Calculated properties

Task: estimate the r2SCAN+rVV10 result for Cs3Y2PaSe6 in C2/m, no. 12.
Answer: E above hull 16 meV/atom, cohesive energy (E_coh) 4.71 eV/atom, Fermi-level density of states 0.49 per eV per atom, Sommerfeld parameter γ from the bare DOS at E_F 13.9 mJ/(mol K²), D_calc 5.51 g/cm³ and formation energy E_f calculated with spin–orbit coupling (SOC) -1.866 eV/atom

Task: estimate the r2SCAN result for SrCa4Rh in Immm, no. 71.
Answer: E above hull 39 meV/atom, cohesive energy (E_coh) 2.77 eV/atom, Fermi-level density of states 0.77 per eV per atom, Sommerfeld parameter γ from the bare DOS at E_F 10.86 mJ/(mol K²) and D_calc 2.55 g/cm³

Q: What does r2SCAN give for TiFeIr2 in P4/mmm, no. 123?
A: The E above hull is 11 meV/atom, the cohesive energy (E_coh) is 6.54 eV/atom, the Fermi-level density of states is 0.69 per eV per atom, the Sommerfeld parameter γ from the bare DOS at E_F is 6.48 mJ/(mol K²), the D_calc is 14.53 g/cm³ and the formation energy E_f calculated with spin–orbit coupling (SOC) is -0.632 eV/atom.

Task: estimate the r2SCAN result for NbNi4Ag in F-43m, no. 216.
Answer: E above hull 70 meV/atom, cohesive energy (E_coh) 4.77 eV/atom, Fermi-level density of states 0.54 per eV per atom, Sommerfeld parameter γ from the bare DOS at E_F 7.56 mJ/(mol K²) and D_calc 9.70 g/cm³